At the r2SCAN + SOC level, Ag₂B₂Se₃S (C2) shows a spin splitting of the valence band of 43 meV, an α (VB spin splitting) of 0.48 eV Å, a conduction-band spin splitting of 0.00 meV and a conduction-band spin-splitting coefficient α of 0.07 eV Å.
According to PBEsol, indium sulfide (In₃S₄) (P3m1) has a mass per unit volume of 4.94 g/cc, a decomposition energy ΔE_d (compound minus competing phases) of 16 meV atom⁻¹ and a DOS at the Fermi level of 0.20 per eV per atom.